DFT results

* beta-germanium disulfide, P_S defect, site 4e at 0.07 0.17 0.6, in the growth that favours it most: r2SCAN+rVV10 with HSE06 band edges formation energy with Fermi level in mid gap 1.30 eV
* BaTeSe2 (space group P-421m): r2SCAN+rVV10 volume 29.6 Å³/atom